Computed values

hilgardite-type Ca2B5O9Br was studied in r2SCAN, where its E(VB) − E(VB−1) equals 0.00 eV.

PbLi10Si2O10 (C2/m) was studied in r2SCAN, where its E(VB) − E(VB−1) equals 0.42 eV.